DFT results

crystal; space group; system; method; remark; result; experimental value
SrCaMgSbP; Cmc2₁, #36; -; HSE06+SOC; -; undoped Seebeck coefficient (900 K) -269 μV/K; -
Ta₃Al₄; I4/mmm, #139; -; PET-OMAD-S (machine-learned potential); -; "elastic constant C11 119.1 GPa; elastic constant C12 159.4 GPa; elastic constant C13 123.6 GPa; elastic constant C33 200.2 GPa; elastic constant C44 88.05 GPa"; -
Hf₃MoAs₆; Pmc2₁, #26; compare: mixture; BEEF-vdW against the same mixture relaxed again; -; energy in BEEF-vdW above the mixture of its competing phases 50 meV per atom; -
C₃₀H₄₀CoN₆; P1̄, #2; -; r²SCAN+rVV10; -; site moments (Co) 0.88 μB; -
AgAuTeSe₃; P2₁/m, #11; -; r²SCAN+SOC; The undoped crystal's own electrons and holes change the coefficient by 10 μV/K or more up to 10¹⁹ per cm³ at 300 K, up to 10²⁰ at 600 K and up to 10²⁰ at 900 K, and the second set's often at heavier doping and lower temperature too. Those values hang on the overlap, and on giving electrons and holes the same relaxation time. r2SCAN can close a real gap. HSE06 gives these bands a gap of 0.28 eV; "undoped Seebeck coefficient with scattering by density of states (300 K) -1 μV/K; undoped Seebeck coefficient with scattering by density of states (600 K) 6 μV/K; undoped Seebeck coefficient with scattering by density of states (900 K) 16 μV/K"; -
Sr2BiO4; Pbam; (111) surface; DFT-r2SCAN; -; surface energy 0.66 J/m²; -
CsLiFe2Cl6; P1; -; r²SCAN+U+rVV10; -; "energy above hull 92 meV/atom; density 2.75 g/cm³"; -
CaAg₂Te₂; P3̄m1, #164; -; r²SCAN+rVV10; -; "field gradient Vzz (Te) 7.12 ×10²¹ V/m²; field gradient's asymmetry (Te) 0.00"; -
MgGa2P2; P63/mmc; -; DFT-r2SCAN; -; "daylight through a 10 nm film 47 %; width of hyperbolic range 0.05 eV; mean interband ε2 from 800 to 2500 nm 0.14"; -
ThFe₄Al₈; I4/mmm, #139; -; DFT-r2SCAN; -; net moment 0.00 μB per atom; -
scheelite lanthanum niobate; -; -; optB88-vdW; -; energy of formation -3.58 eV per atom; -
wurtzite BeO; P63mc; N on O's site; r²SCAN with HSE06 band edges; -; "zero phonon line (electron capture at charge 0) 6.74 eV; mean phonon energy (electron capture at charge 0) 108 meV; emission peak if radiative (electron capture at charge 0) 5.28 eV"; -
Si₆CSn₂Ge₃; C2, #5; under biaxial strain of -1.6% in the (001) plane; SevenNet-0 (machine-learned potential); -; lowest optical phonon at the zone centre (negative if imaginary) 65.93 cm⁻¹; -
Ni₂PdSi₄; R3̄m, #166; -; DFT-r2SCAN; -; "interband ε2 (3 eV) 15; interband ε2 (5 eV) 9.5"; -
La2Pt4ZnGe3; P-4m2; -; DFT-r2SCAN; -; states at Fermi level with spin-orbit coupling 0.49 per eV per atom; -
Rb₂Ce₂PaSe₆; C2/m, #12; -; r²SCAN+rVV10; -; volume 35.1 Å³ per atom; -
Eu₂RhSbO₇; Imma, #74; -; DFT-r2SCAN; -; "electrons per atom (filled shells, Eu 5d) 1.0; band centre from the Fermi level (filled shells, Eu 5d) -4.22 eV; electrons per atom (filled shells, Eu 4f) 6.3; band centre from the Fermi level (filled shells, Eu 4f) -1.19 eV; electrons per atom (filled shells, Rh 4d) 7.2; band centre from the Fermi level (filled shells, Rh 4d) -2.62 eV"; -
In2GaAlP3Sb; Cm; -; optB88-vdW; -; volume 25.9 Å³ per atom; -
G-phase Mn₆Ni₁₆Si₇; -; -; DFT-r2SCAN; -; "density 7.22 g/cm³; energy above competing phases -41 meV/atom; cohesive energy 4.88 eV/atom; states at Fermi level 0.56 per eV per atom"; -
BaSrMnZn₂As₂O₂; I4mm, #107; -; DFT-r2SCAN; -; "elastic constant (C11) 141 GPa; elastic constant (C12) 75.8 GPa; elastic constant (C13) 35.8 GPa; elastic constant (C33) 88.6 GPa; elastic constant (C44) 44.9 GPa; elastic constant (C66) 57.4 GPa"; -
PbTe2; I4/mcm; (100) surface, 6.9 Å film; DFT-PBEsol; -; calculated band gap 0.00 eV; -
orthorhombic copper cadmium germanium selenide; -; magnesium at the copper position (Mg_{Cu}); r²SCAN with HSE06 band edges; -; "transition level above valence band (+1/0) 0.93 eV; transition level below conduction band (+1/0) 0.01 eV"; -
Mg6AgAl2; P-62m; -; DFT-r2SCAN; -; "colour CIELAB (L*) 93; colour CIELAB (a*) 0.00; colour CIELAB (b*) -1; colour CIELAB (C*) 1"; -
SiO₂ (silica); P2₁/c, #14; -; DFT-r2SCAN; -; "energy above hull 8 meV/atom; cohesive energy 6.46 eV/atom; density 2.34 g/cm³"; "SiO2 (hexagonal): density 2650 kg/m³ (298 K); SiO2 (α-quartz, P3221): cohesive energy 1859 kJ/mol (298 K, enthalpy of atomisation from thermochemical data)"
Si₂(CN₂)N₂; Aea2, #41; gallium at the carbon position (Ga_{C}); DD-RSH-CAM; -; "zero phonon line (electron capture at charge 0) 4.72 eV; relaxation energy (electron capture at charge 0) 0.95 eV; mean phonon energy (electron capture at charge 0) 88 meV; lower bound on the Huang Rhys factor (electron capture at charge 0) 10.7; classical barrier to nonradiative capture (electron capture at charge 0) 3.75 eV; emission peak if radiative (electron capture at charge 0) 3.77 eV"; -
Bi₃O₂Se₃; I4/mmm, #139; -; r²SCAN shifted to the HSE06 gap+SOC; -; "calculated onset above band gap 0.15 eV; direct absorption at 589 nm 43 per μm; efficiency of an ideal solar cell 0.5 μm thick by direct absorption 10.5 %"; -
C₁₈H₈N₂; P2₁/c, #14; -; r²SCAN+rVV10; -; "elastic constant (C44) 24.3 GPa; elastic constant (C55) 5.5 GPa; elastic constant (C66) 5.0 GPa; elastic constant (C15) 0.8 GPa; elastic constant (C25) 3.0 GPa; elastic constant (C35) 4.7 GPa"; -
MnPtZn₂; Pmmn, #59; -; DFT-r2SCAN; -; largest spin moment within a sphere 3.92 μB; -
MgRuAl; Pmmm, #47; -; DFT-r2SCAN; -; net moment 0.10 μB per atom; -
ordered Al₀.₈Ga₀.₂; I4/m, #87; -; MACE-MPA-0 (machine-learned potential); -; lowest optical phonon at the zone centre (negative if imaginary) 127.5 cm⁻¹; -
La₂Ni₂O₅; P4₂/m, #84; absolute temperature 600 K; r²SCAN+U; -; "frequency below which heat is carried in 100 nm grains (50%) 81 cm-1; frequency below which heat is carried in 100 nm grains (90%) 329 cm-1"; -
D019 WCo₃; P6₃/mmc, #194; under biaxial strain of -3% in the (0001) plane; DFT-r2SCAN; without LO-TO splitting; top optical phonon 345 cm⁻¹; -